* Ga<sub>3</sub>Sc<sub>5</sub> [P6<sub>3</sub>/mcm]: DFT (r2SCAN) conventional cell volume 335.7 Å³, number of formula units Z 2
* BiTe2 [C2/m]: r²SCAN+rVV10 conventional cell volume 842.4 Å³, number of formula units Z 8
* Al<sub>2</sub>AsBi<sub>3</sub>GaIn [Cm]: DFT (r2SCAN) conventional cell volume (Z = 2) 497.4 Å³
* Co<sub>2</sub>FeP<sub>6</sub> [P2<sub>1</sub>/c]: DFT (r2SCAN) conventional cell volume 230.6 Å³, number of formula units Z 2, volume per atom 12.81 Å³
* Ti5PtSb2 [I4/mcm]: DFT (r2SCAN) conventional cell volume 573.4 Å³, number of atoms in the cell 32
* Zr6Cu5Zn [Immm]: DFT (r2SCAN) conventional cell volume (24 atoms) 421.4 Å³
* MnRu2Sn [P4/mmm]: DFT-PBEsol conventional cell volume 58.35 Å³, number of formula units Z 1, volume per atom 14.59 Å³
* Zr6RuSi2 [P-62m]: DFT-PBEsol conventional cell volume 171.9 Å³, number of atoms in the cell 9
* CrIr [P4/mmm]: MS-PBEl conventional cell volume (Z = 1) 25.39 Å³
* MnSe<sub>6</sub>Ti<sub>3</sub> [R-3]: r²SCAN+rVV10 conventional cell volume (hexagonal axes) 619.8 Å³, number of atoms in the cell 30, volume per atom 20.66 Å³
* SrCaSn2O6 [P4/mmm]: rigid-ion Morse (force field) conventional cell volume (10 atoms) 132.0 Å³, volume per atom 13.20 Å³
* NSc<sub>3</sub>Y [Pm-3m]: DFT (r2SCAN) conventional cell volume (Z = 1) 100.7 Å³, volume per atom 20.15 Å³
* GaN<sub>3</sub>SiZn [Cc]: DFT (r2SCAN) conventional cell volume 256.3 Å³, number of formula units Z 4
* CsF<sub>6</sub>KSb [P3m1]: SevenNet-0 (machine-learned potential) conventional cell volume (Z = 1) 172.6 Å³
* InAl2BP4 [R3m]: DFT (LDA) conventional cell volume (hexagonal axes, Z = 3) 455.3 Å³, volume per atom 18.97 Å³
* K2BeSiS4 [C2/c]: DFT (r2SCAN) conventional cell volume 1445 Å³, number of formula units Z 8
* BHfRh<sub>3</sub> [Pm-3m]: PET-MAD-S 1.6 (machine-learned potential) conventional cell volume (Z = 1) 68.91 Å³
* GaLuN<sub>3</sub>Y [Imm2]: RPBE conventional cell volume (12 atoms) 157.7 Å³
* Al<sub>3</sub>Ge<sub>2</sub>Sc<sub>3</sub>Zn [P-62m]: DFT (r2SCAN) conventional cell volume 158.0 Å³, number of atoms in the cell 9
* Ca3ZnO4 [Imm2]: rigid-ion Morse (force field) (remark: doubtful: it relaxed to a cell whose proportions differ from the given one's by over 8%) conventional cell volume 245.4 Å³, number of formula units Z 2
* ClH<sub>2</sub>MgRb [P4/mmm]: DFT (r2SCAN) conventional cell volume 93.39 Å³, number of atoms in the cell 5
* Si2Te [P-1]: r²SCAN+D4 conventional cell volume 154.1 Å³, number of formula units Z 2
* O<sub>6</sub>Ta<sub>3</sub>Ti [R-3]: r²SCAN+U+rVV10 conventional cell volume (hexagonal axes, 60 atoms) 775.8 Å³, volume per atom 12.93 Å³
* wurtzite gallium antimonide: PET-OMat-S (machine-learned potential) conventional cell volume 120.1 Å³, number of formula units Z 2
* IrLaO<sub>6</sub>Rb<sub>3</sub> [R-3c]: DFT (r2SCAN) conventional cell volume (hexagonal axes, 66 atoms) 1231 Å³
* RbS<sub>8</sub>W<sub>4</sub> [P-1]: r²SCAN+rVV10 conventional cell volume 303.7 Å³, number of atoms in the cell 13
* θ-tantalum nitride: DFT (LDA) conventional cell volume 20.79 Å³, number of atoms in the cell 2, volume per atom 10.40 Å³
* BiIn<sub>3</sub>O<sub>16</sub>Ta<sub>4</sub> [P1]: DFT (r2SCAN) conventional cell volume (Z = 1) 299.6 Å³, volume per atom 12.48 Å³
* BC<sub>3</sub>Ti<sub>6</sub> [Amm2]: r²SCAN+rVV10+SOC conventional cell volume (20 atoms) 216.6 Å³
* Ce<sub>3</sub>Ga<sub>3</sub>Ge<sub>2</sub>O<sub>10</sub>S<sub>3</sub> [P-62c]: LAK conventional cell volume (42 atoms) 677.5 Å³
* Tl3AgNp2S6 [C2/m]: r²SCAN+rVV10 conventional cell volume 611.0 Å³, number of atoms in the cell 24, volume per atom 25.46 Å³
* cuspidine-type Al<sub>2</sub>Gd<sub>4</sub>O<sub>9</sub>: DFT (r2SCAN) conventional cell volume (60 atoms) 848.4 Å³, volume per atom 14.14 Å³